First-principles data

With r2SCAN+U+rVV10, we obtain for Cs4FeO3 (P-1) (absolute temperature 300 K) a κL of 0.62 W/mK, a lattice thermal conductivity without isotope scattering of 0.62 W/mK, a κph with boundary scattering for 100 nm grains of 0.56 W/mK, a lattice contribution to the thermal diffusivity of 0.42 mm²/s, a volumetric heat capacity at constant volume of 1.47 MJ/(m³ K) and an anharmonic phonon line width in % of frequency (heat-capacity-weighted average) of 7.1.
Calculations on a (100)-oriented Sc4CS3 surface (I4/mmm) (7.6-Å-thick slab) with HISS (remark: doubtful: it includes the strain energy of another functional's geometry) yield an E_surf of 0.65 J/m^2.
Calculations on Hf2NbSe2Te4 (P3m1) (+1% [11-20] uniaxial strain) with rVV10 yield a softest optical mode frequency at q = 0 (negative if unstable) of 18.40 cm-1.
With r2SCAN+rVV10, we obtain for C10H4Cl6N2 (C2/c) an electron DOS effective mass of 9.1 m_e, a conduction band effective density of states Nc at room temperature of 6.8e+20 cm⁻³, an energy separation to the next conduction band of 0.00 eV, a mh of 2.5 m_e, a density-of-states mass md* for holes of 4.7 m_e and an effective density of states for holes at room temperature of 2.5e+20 cm⁻³.
Calculations on Be4B6O12S (R3c) with DFT-r2SCAN yield a theoretical minimum direct band gap of 6.72 eV.
With r2SCAN+D3(BJ), we obtain for NaCl-type mercuric sulfide a transverse elastic wave velocity in the polycrystal of 1.421 km/s and an elastic Debye temperature θD of 174.1 K. Experiment gives HgS (cinnabar, P3121) a transverse speed of sound of 1.27 km/s. Experiment gives HgS (phase not stated) a Debye temperature of 152 K (calorimetric, extrapolated to 0 K).
Calculations on Mn2ScZrS6 (R3) with DFT-r2SCAN yield a maximum ρλ over the transport axes of 68.2 ×10⁻¹⁶ Ω m² and a degree of transport spin polarisation of 100 %.
With DFT-r2SCAN, we obtain for Cs3AmF8 (I4/mmm) an electron effective mass m* of 39.00 m_e.
With DFT-r2SCAN, we obtain for SrErNpO6 (P-31c) an energy spacing of the two uppermost valence bands of 0.01 eV.
With PET-OMat-S (machine-learned potential), we obtain for CrV2WN4 (P-6m2) (remark: without LO-TO splitting) a maximum zone-center phonon frequency (no LO-TO splitting) of 657 cm-1.
With PET-OMat-S (machine-learned potential), we obtain for PbCrS2 (P4/nmm) a heat of formation of -0.43 eV per atom.
Calculations on CsC2N2Br (R-3m) with TASK (remark: doubtful) yield a reciprocal of the direction-averaged inverse hole effective mass of 3.933 m_e.